We ran DFT-r2SCAN on a dilute Cu impurity in Ta2MoSi [P4_2/n] and found that its heat of solution of Cu is 0.63 eV, its heat of solution of Cu at saturation is 0.63 eV, its change of volume by one atom of Cu is -6.5 Å³ and its excess of the heat at saturation over that from the element is 0.00 eV. We ran DFT-r2SCAN on inverse spinel Zn2SnO4 [Imma] and found that its calculated least direct gap with spin-orbit coupling is 1.59 eV. We ran DFT-r2SCAN on MnAu3Zn4 [I4/mmm] (remark: elastically unstable) and found that its density is 12.2 g/cm³. When Ac2Pa2O7 [Fd-3m] is calculated with r2SCAN shifted to the HSE06 gap, the direct absorption at 589 nm is 4.6 per μm and the efficiency of an ideal solar cell 0.5 μm thick by direct absorption is 29.2 %.